Computed values

Li4SSe (space group P4/mmm) | PBEsol on HSE06 bands + SOC | isotropically averaged electron mobility μ_e at 300 K 125.0 cm²/Vs | electron mobility in the ab plane at 300 K 112.2 cm²/Vs | electron mobility μ_e in the c direction at 300 K 150.5 cm²/Vs
BeCN2 (space group I-4m2), biaxially strained by +1.5% in the (001) plane | PBEsol on HSE06 bands + SOC | isotropically averaged electron mobility μ_e at 300 K 110.6 cm²/Vs | mean μ_e in the strained plane at 300 K 47.37 cm²/Vs | μ_e,⊥(300 K) along the strain-plane normal 237.1 cm²/Vs | μ_h (300 K, directional average) 111.7 cm²/Vs | average hole mobility in the strained plane at 300 K 57.01 cm²/Vs | out-of-plane hole mobility at 300 K (normal to the strain plane) 221.0 cm²/Vs
SnGe2Si5 (space group P-42m) | PBEsol on HSE06 bands + SOC (remark: doubtful) | isotropically averaged electron mobility μ_e at 300 K 3589 cm²/Vs | electron mobility in the ab plane at 300 K 4199 cm²/Vs | electron mobility μ_e in the c direction at 300 K 2369 cm²/Vs | electron mobility μ_e in the loading direction at T = 300 K 2369 cm²/Vs | mean transverse electron mobility (⊥ to the loading axis, 300 K) 4199 cm²/Vs
Sc2InN3 (space group I4/mmm), biaxially strained by +0.75% in the (001) plane | PBEsol on HSE06 bands + SOC | isotropically averaged electron mobility μ_e at 300 K 242.1 cm²/Vs | mean μ_e in the strained plane at 300 K 362.9 cm²/Vs | μ_e,⊥(300 K) along the strain-plane normal 0.687 cm²/Vs | μ_h (300 K, directional average) 132.8 cm²/Vs | average hole mobility in the strained plane at 300 K 194.9 cm²/Vs | out-of-plane hole mobility at 300 K (normal to the strain plane) 8.692 cm²/Vs